DFT results

With r2SCAN+rVV10 with HSE06 band edges, we obtain for cubic Ca3SnO(110) deposited on tetragonal platinum(II) sulfide (101) a valence band step from the substrate to the film of 1.08 eV and a conduction band step from the substrate to the film of -0.25 eV.

Calculations on R-3m Bi2GeTe4(0001) on P63mc AlN(11-20) with r2SCAN+rVV10 with HSE06 band edges yield a valence band step from the substrate to the film of 1.29 eV.

Calculations on trigonal magnesium antimonide (0001) deposited on trigonal MgBe2N2(0001) with r2SCAN+rVV10 with HSE06 band edges yield a valence band step from the substrate to the film of 2.03 eV and a conduction band step from the substrate to the film of -2.88 eV.

With r2SCAN+rVV10 with HSE06 band edges, we obtain for R-3m CdCl2(0001) on R-3m MgAl2Se4(0001) a valence band step from the substrate to the film of -3.44 eV and a conduction band step from the substrate to the film of -0.537 eV.

With HSE06, we obtain for cubic indium phosphide (110) deposited on tetragonal InGaP2(100) [zincblende (110)], coincidence cell 3 (remark: this method missed its lab check) a valence band step from the substrate to the film of -0.03 eV and a conduction band step from the substrate to the film of -0.44 eV.

With r2SCAN+rVV10 with HSE06 band edges, we obtain for cubic cadmium telluride (110) deposited on cubic magnesium stannide (110) a valence band step from the substrate to the film of -1.42 eV and a conduction band step from the substrate to the film of -0.173 eV.

Calculations on cubic SiC2N4(100) deposited on hexagonal InGaO3(10-12) with r2SCAN+rVV10 with HSE06 band edges yield a valence band step from the substrate to the film of 0.91 eV and a conduction band step from the substrate to the film of 3.17 eV.

Calculations on monoclinic zinc metasilicate (100) deposited on hexagonal molybdenum disulfide (0001) with r2SCAN+rVV10 with HSE06 band edges yield a valence band step from the substrate to the film of -1.14 eV and a conduction band step from the substrate to the film of 2.96 eV.

Calculations on F-43m AlP(110) on R-3 Y6WO12(11-20) with r2SCAN+rVV10 with HSE06 band edges yield a valence band step from the substrate to the film of 0.229 eV and a conduction band step from the substrate to the film of -1.92 eV.

Calculations on α-CaF2(110) deposited on orthorhombic perovskite yttrium scandate (100) with r2SCAN+rVV10 with HSE06 band edges yield a valence band step from the substrate to the film of -3.09 eV and a conduction band step from the substrate to the film of 0.0953 eV.

Calculations on tetragonal magnesium fluoride (101) deposited on orthorhombic platinum tetrafluoride (100), coincidence cell 2 with r2SCAN+rVV10 with HSE06 band edges yield a valence band step from the substrate to the film of -1.95 eV and a conduction band step from the substrate to the film of 4.38 eV.

Calculations on hexagonal molybdenum disulfide (0001) deposited on rhombohedral GST124(0001) with r2SCAN+rVV10 with HSE06 band edges yield a valence band step from the substrate to the film of -1.00 eV and a conduction band step from the substrate to the film of 0.215 eV.

Calculations on orthorhombic platinum dioxide (110) deposited on monoclinic LSO(10-1) with r2SCAN+rVV10 with HSE06 band edges yield a valence band step from the substrate to the film of 1.17 eV and a conduction band step from the substrate to the film of -3.23 eV.

With r2SCAN+rVV10 with HSE06 band edges, we obtain for Fm-3m RbI(100) on Pmc21 AlGaN2(010) [wurtzite (10-10)] a valence band step from the substrate to the film of -0.55 eV and a conduction band step from the substrate to the film of -0.34 eV.

With r2SCAN+rVV10 with HSE06 band edges, we obtain for Pnma YScO3(110) on P63mc ZnO(10-10) a valence band step from the substrate to the film of -1.25 eV and a conduction band step from the substrate to the film of 2.53 eV.

With r2SCAN+rVV10 with HSE06 band edges, we obtain for R-3m Bi2Te2Se(0001) on R-3c Al2O3(0001) a valence band step from the substrate to the film of 1.75 eV and a conduction band step from the substrate to the film of -6.15 eV.

Calculations on F-43m ZnTe(110) on I-42d AgInSe2(110) with r2SCAN+rVV10 with HSE06 band edges (remark: not checked against measurements) yield a valence band step from the substrate to the film of 0.37 eV and a conduction band step from the substrate to the film of 1.53 eV.

With r2SCAN+rVV10 with HSE06 band edges, we obtain for orthorhombic calcium stannate (001) deposited on tetragonal copper gallium diselenide (110), coincidence cell 2 a valence band step from the substrate to the film of -2.94 eV and a conduction band step from the substrate to the film of -0.100 eV.

With r2SCAN+rVV10 with HSE06 band edges, we obtain for F-43m HoNiSb(100) on Cmcm CaPtO3(011) (remark: 4f levels left out) a valence band step from the substrate to the film of 1.80 eV and a conduction band step from the substrate to the film of -0.89 eV.

Calculations on rhombohedral nickel chloride (0001) deposited on trigonal Mg4Ta2O9(0001) with r2SCAN+rVV10 with HSE06 band edges yield a valence band step from the substrate to the film of -1.88 eV and a conduction band step from the substrate to the film of -3.53 eV.

Calculations on cubic lithium bromide (100) deposited on tetragonal tin monoxide (001) with r2SCAN+rVV10 with HSE06 band edges yield a valence band step from the substrate to the film of -2.75 eV and a conduction band step from the substrate to the film of 3.14 eV.

Calculations on Fd-3m ZnCr2O4(100) on F-43m TiPtGe(100) with r2SCAN+rVV10 with HSE06 band edges yield a valence band step from the substrate to the film of -1.98 eV and a conduction band step from the substrate to the film of 0.77 eV.

With r2SCAN+rVV10 with HSE06 band edges, we obtain for tetragonal cadmium silicon arsenide (101) deposited on B3 aluminum antimonide (100) a valence band step from the substrate to the film of -0.207 eV and a conduction band step from the substrate to the film of -0.308 eV.

With r2SCAN+rVV10, we obtain for tetragonal Ga2AsP(001) [zincblende (100)] deposited on tetragonal zinc germanium phosphide (100), coincidence cell 4 (remark: not checked against measurements) a valence band step from the substrate to the film of 0.13 eV and a conduction band step from the substrate to the film of 0.12 eV.

Calculations on P-4m2 Ga2AsP(100) [zincblende (110)] on P63mc InN(11-20) with r2SCAN+rVV10 with HSE06 band edges yield a valence band step from the substrate to the film of 0.932 eV and a conduction band step from the substrate to the film of 2.01 eV.

Calculations on cubic gallium arsenide (110) deposited on cubic cadmium sulfide (110) with r2SCAN+rVV10 with HSE06 band edges yield a valence band step from the substrate to the film of 1.39 eV and a conduction band step from the substrate to the film of 0.590 eV.

With r2SCAN+rVV10, we obtain for I-42d CdSnP2(110) on I-42d AgInS2(110) (remark: not checked against measurements) a valence band step from the substrate to the film of 0.31 eV and a conduction band step from the substrate to the film of 0.35 eV.

Calculations on Fm-3m MgO(100) on P-4m2 AlInAs2(001) [zincblende (100)] with r2SCAN+rVV10 with HSE06 band edges yield a valence band step from the substrate to the film of -2.67 eV and a conduction band step from the substrate to the film of 2.63 eV.

Calculations on P-4m2 HgCdTe2(100) [zincblende (110)] on Cmc21 HfGeTe4(010) with r2SCAN+rVV10 with HSE06 band edges yield a valence band step from the substrate to the film of -0.69 eV and a conduction band step from the substrate to the film of -0.91 eV.

With r2SCAN+rVV10 with HSE06 band edges, we obtain for orthorhombic magnesium orthosilicate (100) deposited on orthorhombic silicon diselenide (100) a valence band step from the substrate to the film of -0.22 eV and a conduction band step from the substrate to the film of 3.91 eV.

Calculations on P-62m CaP(10-10) on F-43m GaAs(110) with r2SCAN+rVV10 with HSE06 band edges yield a valence band step from the substrate to the film of -0.167 eV and a conduction band step from the substrate to the film of -0.446 eV.

Calculations on cubic barium telluride (100) deposited on orthorhombic dicesium trisulfide (010) with r2SCAN+rVV10 with HSE06 band edges yield a valence band step from the substrate to the film of 0.36 eV and a conduction band step from the substrate to the film of -0.02 eV.